Calculated properties

Compound  Symmetry  Functional  Result
Os4 P12 Pr1  Im-3  r²SCAN  electronic density of states N(EF) with SO coupling 0.29 per eV per atom
Ag1 Ge4 Pt3 Y2  P-4m2  r²SCAN  electronic density of states N(EF) with SO coupling 0.43 per eV per atom
Ac2 As1 Br2  R-3m  r²SCAN+rVV10  electronic density of states N(EF) with SO coupling 0.31 per eV per atom
Ir5 Nb2 Ru1  Pbam  r²SCAN  electronic density of states N(EF) with SO coupling 0.49 per eV per atom; cohesive energy Ec including the spin-orbit interaction 6.96 eV atom⁻¹
Zr3AuC2  P63/mmc  r²SCAN  electronic density of states N(EF) with SO coupling 0.58 per eV per atom